First-principles data

With DFT-r2SCAN, we obtain for HgO₇P₂Pd [C2/c] (calculated at 300 K) a volumetric heat capacity at constant volume of 1.99 MJ/(m³ K).
With DFT-r2SCAN, we obtain for Cs₂O₆PtTe [P3̄m1] (calculated at 300 K) a volumetric heat capacity at constant volume of 1.67 MJ/(m³ K) and a size of cubic forces relative to harmonic forces in per cent for classical thermal motion of 15.
Calculations on Hf(CN2)2 [Pbcn] (at 300 K) with DFT-r2SCAN yield a volumetric heat capacity at constant volume of 1.65 MJ/(m³ K).
With DFT-r2SCAN, we obtain for As₆O₂₄SrZr₄ [R3̄] (calculated at 300 K) a volumetric heat capacity at constant volume of 1.88 MJ/(m³ K).
Calculations on Na2BO2(OH) [Pnma] (at 300 K) with DFT-r2SCAN yield a volumetric heat capacity at constant volume of 2.48 MJ/(m³ K).
Calculations on CFKO₃Zn [P6̄c2] (calculated at 300 K) with DFT-r2SCAN yield a volumetric heat capacity at constant volume of 2.29 MJ/(m³ K).
Calculations on BaB12H12 [P31c] (at 600 K) with DFT-r2SCAN yield a volumetric heat capacity at constant volume of 2.51 MJ/(m³ K).